Compound; Space group; Method; Result
tetragonal LaAgHf2O6; P4/mmm; MACE-MPA-0 (machine-learned potential); "unit cell volume (10 atoms) 138.7 Å³; volume per atom 13.87 Å³"
hexagonal NbSiC2; P6_3mc; PET-MAD-S 1.6 (machine-learned potential); "unit cell volume (Z = 2) 98.01 Å³; volume per atom 12.25 Å³"
trigonal TiCuB; P-3m1; MACE-MPA-0 (machine-learned potential); unit cell volume (6 atoms) 69.10 Å³
orthorhombic La2Ru4SiGe3N2; Amm2; BEEF-vdW; "unit cell volume 420.3 Å³; number of formula units Z 2"